compound  space group  theory  result
rhombohedral scandium oxyhydroxide  R-3m  vdW-DF-cx  unit cell volume (hexagonal axes) 230.2 Å³; number of atoms in the cell 24
cubic magnesium telluride  F-43m  DFT-PBE  cell volume 275.6 Å³; number of formula units Z 4
tetragonal Pt2Ni3Co  P4/mmm  DFT (r2SCAN)  unit cell volume (6 atoms) 74.10 Å³
tetragonal BiSb2O4Cl  P4/mmm  r2SCAN+rVV10  unit cell volume (8 atoms) 129.0 Å³
tetragonal NiCo2RuSi8  P4/mmm  RPBE  volume of the unit cell 165.7 Å³; number of atoms in the cell 12
monoclinic Ti2HfTe3H6  Cm  DFT-PBEsol  conventional cell volume (24 atoms) 293.9 Å³
Mg4PBr5  P-62m  PET-OMAD-S (machine-learned potential)  unit cell volume (10 atoms) 279.3 Å³; volume per atom 27.93 Å³
hexagonal PtZrP  P63/mmc  DFT (r2SCAN)  volume of the conventional unit cell 102.8 Å³; number of formula units Z 2; volume per atom 17.13 Å³
monoclinic lithium iron(III) pyrophosphate  P21/m  r2SCAN+U  conventional cell volume (Z = 2) 214.7 Å³; volume per atom 9.760 Å³
ZnBeSi2N4  Pc  hybrid DFT (HSE06)  cell volume (16 atoms) 148.5 Å³; volume per atom 9.280 Å³
trigonal CrW3N4  P3m1  DFT-PBE  cell volume 92.86 Å³; number of atoms in the cell 8
CrVN2  Pmm2  r2SCAN+rVV10  cell volume V (Z = 1) 35.36 Å³; volume per atom 8.840 Å³
monoclinic Sb3Ga3P2As4  Cm  DFT-PBE  cell volume V (Z = 2) 600.9 Å³
trigonal Ga5B3N7As  P3m1  rVV10  volume of the conventional unit cell (16 atoms) 177.5 Å³
monoclinic In6N5P  Cm  SevenNet-0 (machine-learned potential)  unit cell volume (24 atoms) 421.9 Å³
chalcopyrite-type zinc tin antimonide  -  r2SCAN+rVV10  volume of the conventional unit cell 497.0 Å³; number of atoms in the cell 16; volume per atom 31.06 Å³